First-principles data

Q: What does r2SCAN+U give for Cs2MnF5 (space group P4/mmm)?
A: The S_vib(50 K) is 46.4 J/(mol K), the S_vib(100 K) is 107.2 J/(mol K), the S_vib(200 K) is 202.4 J/(mol K), the S_vib(298 K) is 269.6 J/(mol K), the S_vib(600 K) is 400.0 J/(mol K) and the S_vib(1000 K) is 499.2 J/(mol K).

Q: What does r2SCAN+U give for La₇Mo₇O₃₀ (space group R3̄)?
A: The S_vib(50 K) is 75 J/(mol K), the S_vib(100 K) is 255 J/(mol K), the S_vib(200 K) is 625 J/(mol K), the S_vib(298 K) is 928 J/(mol K), the S_vib(600 K) is 1588 J/(mol K) and the S_vib(1000 K) is 2121 J/(mol K).

Task: estimate the r²SCAN result for TbPd₂Ge₂ (space group I4/mmm).
Answer: S_vib(50 K) 29.0 J/(mol K), S_vib(100 K) 78.5 J/(mol K), S_vib(200 K) 151.0 J/(mol K), S_vib(298 K) 197.5 J/(mol K), S_vib(600 K) 283.0 J/(mol K) and S_vib(1000 K) 346.0 J/(mol K)

Q: What does r²SCAN give for Sr2Sn3O8 (space group P63mc)?
A: The S_vib(50 K) is 22 J/(mol K), the S_vib(100 K) is 74 J/(mol K), the S_vib(200 K) is 182 J/(mol K), the S_vib(298 K) is 274 J/(mol K), the S_vib(600 K) is 473 J/(mol K) and the S_vib(1000 K) is 632 J/(mol K).

Q: What does r2SCAN+rVV10 give for KPrTe4 (space group P4/nbm)?
A: The S_vib(50 K) is 52.8 J/(mol K), the S_vib(100 K) is 126.6 J/(mol K), the S_vib(200 K) is 220.8 J/(mol K), the S_vib(298 K) is 278.4 J/(mol K), the S_vib(600 K) is 381.6 J/(mol K) and the S_vib(1000 K) is 457.8 J/(mol K).

Task: estimate the r²SCAN result for LaYO3 (space group Ibca).
Answer: S_vib(50 K) 7.5 J/(mol K), S_vib(100 K) 29.0 J/(mol K), S_vib(200 K) 76.0 J/(mol K), S_vib(298 K) 114.5 J/(mol K), S_vib(600 K) 194.0 J/(mol K) and S_vib(1000 K) 256.0 J/(mol K)

Q: What does r2SCAN+U give for Ba₃CoScO₆ (space group R3̄c)?
A: The S_vib(50 K) is 20 J/(mol K), the S_vib(100 K) is 69 J/(mol K), the S_vib(200 K) is 169 J/(mol K), the S_vib(298 K) is 253 J/(mol K), the S_vib(600 K) is 426 J/(mol K) and the S_vib(1000 K) is 561 J/(mol K).

Q: What does r²SCAN give for Sr2SnO2Se2 (space group C2/m)?
A: The S_vib(50 K) is 26.6 J/(mol K), the S_vib(100 K) is 81.2 J/(mol K), the S_vib(200 K) is 167.3 J/(mol K), the S_vib(298 K) is 226.8 J/(mol K), the S_vib(600 K) is 341.6 J/(mol K) and the S_vib(1000 K) is 429.1 J/(mol K).

Task: estimate the r²SCAN result for Sr2AlRuO6 (space group Fm-3m).
Answer: S_vib(50 K) 10 J/(mol K), S_vib(100 K) 46 J/(mol K), S_vib(200 K) 127 J/(mol K), S_vib(298 K) 198 J/(mol K), S_vib(600 K) 349 J/(mol K) and S_vib(1000 K) 471 J/(mol K)

Task: estimate the r2SCAN+rVV10 result for CaLa₂Se₄ (space group I4̄2d).
Answer: S_vib(50 K) 33.6 J/(mol K), S_vib(100 K) 104.3 J/(mol K), S_vib(200 K) 207.9 J/(mol K), S_vib(298 K) 273.7 J/(mol K), S_vib(600 K) 394.1 J/(mol K) and S_vib(1000 K) 482.3 J/(mol K)

Q: What does r²SCAN give for BaAg₂Ge₂ (space group I4/mmm)?
A: The S_vib(50 K) is 38.0 J/(mol K), the S_vib(100 K) is 96.5 J/(mol K), the S_vib(200 K) is 174.0 J/(mol K), the S_vib(298 K) is 222.0 J/(mol K), the S_vib(600 K) is 308.0 J/(mol K) and the S_vib(1000 K) is 371.5 J/(mol K).

Task: estimate the r²SCAN result for ordered TiGe₀.₅Si₁.₅ (space group C222₁).
Answer: S_vib(50 K) 2.1 J/(mol K), S_vib(100 K) 13.8 J/(mol K), S_vib(200 K) 44.1 J/(mol K), S_vib(298 K) 68.7 J/(mol K), S_vib(600 K) 117.3 J/(mol K) and S_vib(1000 K) 154.8 J/(mol K)

Q: What does r²SCAN give for CaV₂O₆ (space group C2/m)?
A: The S_vib(50 K) is 13.5 J/(mol K), the S_vib(100 K) is 46.8 J/(mol K), the S_vib(200 K) is 117.0 J/(mol K), the S_vib(298 K) is 175.5 J/(mol K), the S_vib(600 K) is 305.1 J/(mol K) and the S_vib(1000 K) is 412.2 J/(mol K).
When CaV2O6 (C2/m) is measured, the standard entropy is 179.1 J/(mol K) (single crystal, 298 K).

Task: estimate the r²SCAN result for Si3As4 (space group P-43m).
Answer: S_vib(50 K) 18.2 J/(mol K), S_vib(100 K) 59.5 J/(mol K), S_vib(200 K) 136.5 J/(mol K), S_vib(298 K) 194.6 J/(mol K), S_vib(600 K) 308.7 J/(mol K) and S_vib(1000 K) 395.5 J/(mol K)

Q: What does r²SCAN give for NaCl-type ScS?
A: The S_vib(50 K) is 3.0 J/(mol K), the S_vib(100 K) is 13.8 J/(mol K), the S_vib(200 K) is 36.4 J/(mol K), the S_vib(298 K) is 53.4 J/(mol K), the S_vib(600 K) is 86.4 J/(mol K) and the S_vib(1000 K) is 111.4 J/(mol K).

Q: What does r²SCAN give for Y₂Ni₂Ga (space group Immm)?
A: The S_vib(50 K) is 19.0 J/(mol K), the S_vib(100 K) is 66.5 J/(mol K), the S_vib(200 K) is 139.0 J/(mol K), the S_vib(298 K) is 186.0 J/(mol K), the S_vib(600 K) is 271.5 J/(mol K) and the S_vib(1000 K) is 335.0 J/(mol K).

Task: estimate the r²SCAN result for MgNi₂Sn (space group Fm3̄m).
Answer: S_vib(50 K) 13.2 J/(mol K), S_vib(100 K) 44.8 J/(mol K), S_vib(200 K) 97.6 J/(mol K), S_vib(298 K) 133.6 J/(mol K), S_vib(600 K) 200.8 J/(mol K) and S_vib(1000 K) 251.2 J/(mol K)

Q: What does r²SCAN give for EuCrO₄ (space group I4₁/amd)?
A: The S_vib(50 K) is 11.4 J/(mol K), the S_vib(100 K) is 39.6 J/(mol K), the S_vib(200 K) is 93.0 J/(mol K), the S_vib(298 K) is 134.4 J/(mol K), the S_vib(600 K) is 223.2 J/(mol K) and the S_vib(1000 K) is 295.8 J/(mol K).

Q: What does r²SCAN give for Ag₂AlBO₄ (space group I4̄)?
A: The S_vib(50 K) is 21.6 J/(mol K), the S_vib(100 K) is 57.6 J/(mol K), the S_vib(200 K) is 118.4 J/(mol K), the S_vib(298 K) is 168.0 J/(mol K), the S_vib(600 K) is 280.0 J/(mol K) and the S_vib(1000 K) is 374.4 J/(mol K).

Task: estimate the r2SCAN+rVV10 result for alpha-TiNI (space group Pmmn).
Answer: S_vib(50 K) 11.4 J/(mol K), S_vib(100 K) 28.8 J/(mol K), S_vib(200 K) 58.5 J/(mol K), S_vib(298 K) 81.3 J/(mol K), S_vib(600 K) 128.1 J/(mol K) and S_vib(1000 K) 165.0 J/(mol K)

Q: What does r2SCAN+U give for BaTi₃(BO₃)₄ (space group C2)?
A: The S_vib(50 K) is 16 J/(mol K), the S_vib(100 K) is 68 J/(mol K), the S_vib(200 K) is 194 J/(mol K), the S_vib(298 K) is 306 J/(mol K), the S_vib(600 K) is 568 J/(mol K) and the S_vib(1000 K) is 798 J/(mol K).

Task: estimate the r²SCAN result for skutterudite CeRu₄P₁₂.
Answer: S_vib(50 K) 15 J/(mol K), S_vib(100 K) 71 J/(mol K), S_vib(200 K) 223 J/(mol K), S_vib(298 K) 354 J/(mol K), S_vib(600 K) 622 J/(mol K) and S_vib(1000 K) 833 J/(mol K)

Task: estimate the r²SCAN result for Sr₂Zr₃O₈ (space group C2/m).
Answer: S_vib(50 K) 18 J/(mol K), S_vib(100 K) 68 J/(mol K), S_vib(200 K) 177 J/(mol K), S_vib(298 K) 269 J/(mol K), S_vib(600 K) 468 J/(mol K) and S_vib(1000 K) 628 J/(mol K)

Q: What does r²SCAN give for Sr2Ag(PO4)2 (space group C2/m)?
A: The S_vib(50 K) is 25 J/(mol K), the S_vib(100 K) is 82 J/(mol K), the S_vib(200 K) is 186 J/(mol K), the S_vib(298 K) is 269 J/(mol K), the S_vib(600 K) is 451 J/(mol K) and the S_vib(1000 K) is 604 J/(mol K).

Task: estimate the r2SCAN+rVV10 result for Sn₃SeS₃ (space group P2₁/m).
Answer: S_vib(50 K) 50.4 J/(mol K), S_vib(100 K) 114.1 J/(mol K), S_vib(200 K) 209.3 J/(mol K), S_vib(298 K) 273.0 J/(mol K), S_vib(600 K) 391.3 J/(mol K) and S_vib(1000 K) 480.2 J/(mol K)

Q: What does r²SCAN give for BaAg₂S₂ (space group P3̄m1)?
A: The S_vib(50 K) is 43.0 J/(mol K), the S_vib(100 K) is 96.5 J/(mol K), the S_vib(200 K) is 169.5 J/(mol K), the S_vib(298 K) is 216.5 J/(mol K), the S_vib(600 K) is 301.5 J/(mol K) and the S_vib(1000 K) is 365.0 J/(mol K).

Q: What does r2SCAN+U give for Y4MgV3O12 (space group P-1)?
A: The S_vib(50 K) is 16 J/(mol K), the S_vib(100 K) is 72 J/(mol K), the S_vib(200 K) is 222 J/(mol K), the S_vib(298 K) is 358 J/(mol K), the S_vib(600 K) is 660 J/(mol K) and the S_vib(1000 K) is 904 J/(mol K).

Task: estimate the r²SCAN result for SrCaTi₂N₄ (space group P4mm).
Answer: S_vib(50 K) 8.8 J/(mol K), S_vib(100 K) 38.4 J/(mol K), S_vib(200 K) 103.2 J/(mol K), S_vib(298 K) 158.4 J/(mol K), S_vib(600 K) 278.4 J/(mol K) and S_vib(1000 K) 375.2 J/(mol K)

Q: What does r2SCAN+rVV10 give for ZnGa₂TeSe₃ (space group P1)?
A: The S_vib(50 K) is 35.7 J/(mol K), the S_vib(100 K) is 97.3 J/(mol K), the S_vib(200 K) is 193.9 J/(mol K), the S_vib(298 K) is 258.3 J/(mol K), the S_vib(600 K) is 376.6 J/(mol K) and the S_vib(1000 K) is 465.5 J/(mol K).

Q: What does r²SCAN give for LiZnN (space group F4̄3m)?
A: The S_vib(50 K) is 2.7 J/(mol K), the S_vib(100 K) is 12.0 J/(mol K), the S_vib(200 K) is 33.3 J/(mol K), the S_vib(298 K) is 53.7 J/(mol K), the S_vib(600 K) is 98.4 J/(mol K) and the S_vib(1000 K) is 135.0 J/(mol K).

Task: estimate the r²SCAN result for AgGeO(AsO₄) (space group C2/c).
Answer: S_vib(50 K) 12.8 J/(mol K), S_vib(100 K) 44.0 J/(mol K), S_vib(200 K) 108.0 J/(mol K), S_vib(298 K) 161.6 J/(mol K), S_vib(600 K) 279.2 J/(mol K) and S_vib(1000 K) 375.2 J/(mol K)

Q: What does r2SCAN+rVV10 give for C₆H₈BKN₄ (space group Cmc2₁)?
A: The S_vib(50 K) is 30 J/(mol K), the S_vib(100 K) is 78 J/(mol K), the S_vib(200 K) is 156 J/(mol K), the S_vib(298 K) is 218 J/(mol K), the S_vib(600 K) is 394 J/(mol K) and the S_vib(1000 K) is 576 J/(mol K).